MgCdSi2P4 (I-4, #82), Sb_{Cd}, on 1 of 4 sublattice sites / WC (remark: doubtful: it includes the strain energy of another functional's geometry) / substitutional energy 2.34 eV
potassium niobium oxide (P4mm, #99), Se_{O} (next to 2 Nb), on 1 of 24 sublattice sites / r2SCAN+D3(BJ)-ATM / substitutional energy 5.52 eV